First-principles data

According to optB86b-vdW, tetragonal BiOS in I4/mmm, tetragonal has a volume of the unit cell of 226.9 Å³ and a number of atoms in the cell of 12.

At the Stillinger-Weber (force field) level, monoclinic Cd3SSe2 in Cm, monoclinic shows a unit-cell volume of 640.9 Å³ and a number of formula units Z of 4.

At the DFT (r2SCAN) level, Li3Ga2 in R-3m (remark: doubtful) shows a unit cell volume (hexagonal axes, 15 atoms) of 221.9 Å³.

According to DFT (r2SCAN), monoclinic AlSr2O3Br in P21/c, monoclinic has a unit-cell volume of 546.0 Å³, a number of formula units Z of 4 and a volume per atom of 19.50 Å³.

According to GFN1-xTB (tight binding), orthorhombic Al4GaAs4Sb in Imm2, orthorhombic has a unit cell volume of 457.2 Å³ and a number of formula units Z of 2.

At the DFT-PBEsol level, triclinic ScKTeSe in P1, triclinic shows a unit-cell volume of 339.7 Å³ and a number of atoms in the cell of 12.

At the DFT (r2SCAN) level, orthorhombic Sn2AgSe3 in Immm, orthorhombic shows a unit cell volume (Z = 2) of 293.3 Å³.

According to optB86b-vdW, PbHSI in C2/m has a unit cell volume of 411.7 Å³ and a number of atoms in the cell of 16.

At the revTPSS level, trigonal Ba3S2Se in P-3m1, trigonal shows a unit cell volume of 204.7 Å³ and a number of formula units Z of 1.

According to DFT-PBEsol, Cu2O in Pn-3m has a cell volume (Z = 2) of 76.69 Å³.

According to SevenNet-0 (machine-learned potential), tetragonal Co6MoTi in P4/mmm, tetragonal has a conventional cell volume of 93.03 Å³ and a number of formula units Z of 1.

At the DFT (r2SCAN) level, monoclinic Ti2KCsO12I2 in C2, monoclinic shows a unit cell volume of 597.7 Å³, a number of formula units Z of 2 and a volume per atom of 16.60 Å³.

At the PET-MAD-S 1.6 (machine-learned potential) level, hexagonal LiMg7 in P-6m2, hexagonal shows a cell volume V (Z = 1) of 177.8 Å³.

At the DFT (r2SCAN) level, rhombohedral ZnPbO3 in R-3, rhombohedral shows a volume of the unit cell (hexagonal axes) of 368.1 Å³ and a number of atoms in the cell of 30.

According to DFT (r2SCAN), BaSrTiPbO6 in Pmm2 has a unit cell volume (10 atoms) of 140.9 Å³.

According to vdW-DF3-opt1, trigonal Al2NP in P3m1, trigonal has a volume of the conventional unit cell (4 atoms) of 60.67 Å³.